Task: estimate the r2SCAN+U result for Co2 Cr1 F8 Na1 (Cmmm).
Answer: total magnetic moment 0.00 μB per formula unit

Task: estimate the r2SCAN+rVV10 result for Li1 P1 Sn1 (P6$_{3}$mc).
Answer: total magnetic moment 0.00 μB per formula unit

Task: estimate the DFT (r2SCAN) result for DyPdSb (F-43m) (remark: 4f moments left out).
Answer: total magnetic moment 0.00 μB per formula unit

Task: estimate the PBE+U result for GdAgSi2 (C2/m).
Answer: total magnetic moment 0.04 μB per formula unit

Task: estimate the HSE06+D3 result for Al1 As2 Ga1 (R3m).
Answer: total magnetic moment 0.00 μB per formula unit

Task: estimate the r2SCAN+rVV10 result for C1 Sn1 Ti3 (Pm-3m).
Answer: total magnetic moment 0.00 μB per formula unit

Task: estimate the r2SCAN+rVV10 result for InAs2Te (P4/mmm).
Answer: total magnetic moment 0.00 μB per formula unit

Task: estimate the optB86b-vdW result for Fe5 Ga4 Mn1 (P4/mmm) (remark: another spin order may be lower).
Answer: total magnetic moment 4.11 μB per formula unit

Q: What does DFT (r2SCAN) give for Co5 Ge1 (P-3m1)?
A: The total magnetic moment is 8.88 μB per formula unit.

Task: estimate the DFT (PBEsol) result for GaNi3 (Pm-3m).
Answer: total magnetic moment 0.73 μB per formula unit

Task: estimate the DFT (r2SCAN) result for Al2 Ba1 La6 N6 Th1 (Amm2) (remark: the magnetic order is undecided).
Answer: total magnetic moment 0.88 μB per formula unit

Task: estimate the DFT (r2SCAN) result for BaCa2N2 (P-3m1).
Answer: total magnetic moment 0.00 μB per formula unit